Calculated properties

Formula & Symmetry & System & Theory & Result \\
\hline
GeSi2Se6 & C2/c & - & r2SCAN+rVV10 & shortest Si–Se distance 2.27 angstrom; shortest Ge–Se distance 2.36 angstrom \\
CaV$_{0.875}$Ti$_{0.125}$O$_3$ & Pnma, No. 62 & substitutionally disordered alloy & r2SCAN+U & average magnitude of the local V spin moment (atomic spheres) 0.75 μ_B \\